Computed values

Zr2P3S (P4mm) was studied in r2SCAN+rVV10, where its shear modulus μ equals 77 GPa and its elastic modulus equals 194 GPa.
Within r2SCAN, La₂FeRuSi₄ (lanthanum iron ruthenium silicide) (Amm2) is found to have a bulk modulus of 110 GPa.
In₂MnSe₂S₂ (C2) was studied in r2SCAN+rVV10 shifted to the HSE06 gap, where its calculated optical absorption onset relative to E_g equals 0.08 eV, its direct absorption onset at α = 10 μm⁻¹ equals 3.16 eV, its α_direct at λ = 589 nm equals 0.00 per μm and its ideal PCE at 0.5 μm absorber thickness (direct transitions only) equals 14.6 %.
Within r2SCAN with HSE06 band edges, S vacancy in Cd3BeS4 (I-42m) is found to have a transition level (0/2+) above E_v of 1.18 eV and a transition level (0/2+) below E_c of 1.53 eV.